[optB88-vdW] CrF3 [R-3c] (remark: in its own antiferromagnetic order): net magnetic moment = 0.00 μB/formula unit
[r2SCAN+rVV10] NaSn₂S₄ [Fd3̄m]: magnetic moment = 0.00 μB per formula unit
[r2SCAN+rVV10] Bi₂NiTcO₆ [R3]: net moment m per formula unit = 1.0 Bohr magnetons
[PBE+U] KNi₃F₁₀ [I4̄2m]: net magnetic moment = 0.00 μB per formula unit
[N12-SX] KTiF2Cl2 [P4/mmm] (remark: another spin order may be lower): magnetic moment = 1.00 μB per formula unit
[r2SCAN+rVV10] BiMoSbSe5 [P21/c]: total magnetic moment per formula unit = 0.00 μB
[AM05] LiNiC2O6 [R-3] (remark: another spin order may be lower): net moment per formula unit = 1.0 μB
[DFT-r2SCAN] Ho₃ScO₆ [R3̄] (remark: 4f moments left out): total magnetization = 0.00 μB per formula unit